DFT results

compound	space group	system	theory	longitudinal modulus, as AMSET was given it [GPa]
Cs2RbAg3P2	R-3m	-	strained cells' stresses (r2SCAN+rVV10)	35
BePo	P63mc	temperature: 900, bands: hse06, carriers: electrons, doping: 19	strained cells' stresses (r2SCAN)	96
AlSe (aluminum monoselenide)	P6₃/mmc	-	strained cells' stresses (r2SCAN+rVV10)	56
Ga₁₂ZnRb₄Sb₄P₆	I4̄3m	temperature: 600, bands: hse06, carriers: electrons, doping: 19	strained cells' stresses (r2SCAN)	109